Calculated properties

At the r²SCAN level, Hf2Ni2Pt (P4/mbm) shows a principal EFG component V_zz at the Hf site of 6.39 ×10²¹ V/m², a magnitude of C_Q(Hf) of 520 MHz, a highest pure quadrupole resonance frequency of hafnium of 103 MHz, a principal EFG component V_zz at the Ni site of 9.13 ×10²¹ V/m² and an asymmetry parameter η of the Ni EFG tensor of 0.13.

According to r²SCAN+U, Cu2Cd(SeO3)2Cl2 (C2/c) has a principal EFG component V_zz at the Se site of -35.7 ×10²¹ V/m², an asymmetry parameter η of the Se EFG tensor of 0.11, a principal EFG component V_zz at the Cl site of -5.17 ×10²¹ V/m², an asymmetry parameter η of the Cl EFG tensor of 0.28, a magnitude of C_Q(Cl) of 10.2 MHz and a highest pure quadrupole resonance frequency of chlorine of 5.17 MHz.

According to r²SCAN, CuZn2F8 (C2/m, monoclinic) has a principal EFG component V_zz at the Cu site of -0.53 ×10²¹ V/m², an asymmetry parameter η of the Cu EFG tensor of 0.99, a magnitude of C_Q(Cu) of 2.81 MHz, a highest pure quadrupole resonance frequency of copper of 1.61 MHz, a principal EFG component V_zz at the Zn site of -1.91 ×10²¹ V/m² and an asymmetry parameter η of the Zn EFG tensor of 0.02.

According to r²SCAN+rVV10, PtBi4 (I41/a) has a principal EFG component V_zz at the Bi site of -9.59 ×10²¹ V/m², an asymmetry parameter η of the Bi EFG tensor of 0.85, a magnitude of C_Q(Bi) of 97.8 MHz and a highest pure quadrupole resonance frequency of bismuth of 15.3 MHz.

According to r²SCAN, MgFeIr6 (P4/mmm, tetragonal) has a principal EFG component V_zz at the Mg site of 0.16 ×10²¹ V/m², an asymmetry parameter η of the Mg EFG tensor of 0.17, a magnitude of C_Q(Mg) of 0.782 MHz, a highest pure quadrupole resonance frequency of magnesium of 0.233 MHz and a principal EFG component V_zz at the Fe site of -0.67 ×10²¹ V/m².

At the r²SCAN level, NaCdPO4 (Pnma, orthorhombic) shows a principal EFG component V_zz at the Na site of 1.25 ×10²¹ V/m², an asymmetry parameter η of the Na EFG tensor of 0.84, a magnitude of C_Q(Na) of 3.15 MHz, a highest pure quadrupole resonance frequency of sodium of 1.75 MHz, a principal EFG component V_zz at the Cd site of 8.46 ×10²¹ V/m² and an asymmetry parameter η of the Cd EFG tensor of 0.06.

According to r²SCAN, La4Sn2O (I4/mmm, tetragonal) has a principal EFG component V_zz at the Sn site of -3.93 ×10²¹ V/m², an asymmetry parameter η of the Sn EFG tensor of 0.00, a principal EFG component V_zz at the O site of 5.40 ×10²¹ V/m², an asymmetry parameter η of the O EFG tensor of 0.00, a magnitude of C_Q(O) of 3.34 MHz and a highest pure quadrupole resonance frequency of oxygen of 1.00 MHz.

According to r²SCAN, Ta2Pt3S8 (Pbam) has a principal EFG component V_zz at the Ta site of -16.0 ×10²¹ V/m², an asymmetry parameter η of the Ta EFG tensor of 0.71, a magnitude of C_Q(Ta) of 1229 MHz and a highest pure quadrupole resonance frequency of tantalum of 249 MHz.